First-principles data

Q: What does r2SCAN give for GdNi2O4 (Fd-3m)?
A: The cell volume (Z = 8) is 654.1 Å³.

Task: estimate the PET-OMat-S+D3(BJ) (machine-learned potential) result for HfCl2 (R3m).
Answer: cell volume (hexagonal axes) 185.9 Å³, number of formula units Z 3 and volume per atom 20.66 Å³

Task: estimate the r2SCAN result for NaYSn (P63/mmc, hexagonal).
Answer: cell volume (6 atoms) 161.2 Å³

Task: estimate the r2SCAN result for Hf4ZnGaN2 (P-6m2, hexagonal).
Answer: cell volume 122.8 Å³ and number of formula units Z 1

Task: estimate the r2SCAN+SOC result for Ca5LaN4 (C2/m, monoclinic).
Answer: cell volume 410.4 Å³, number of formula units Z 2 and volume per atom 20.52 Å³

Q: What does PBEsol give for HfPdNiZn (F-43m, cubic)?
A: The cell volume is 233.8 Å³, the number of formula units Z is 4 and the volume per atom is 14.61 Å³.

Q: What does SevenNet-l3i5 (machine-learned potential) give for VFeCoSn (F-43m)?
A: The cell volume (16 atoms) is 217.1 Å³ and the volume per atom is 13.57 Å³.

Q: What does r2SCAN give for Ti2NbFe2NiAs3 (I-4m2)?
A: The cell volume (18 atoms) is 265.7 Å³ and the volume per atom is 14.76 Å³.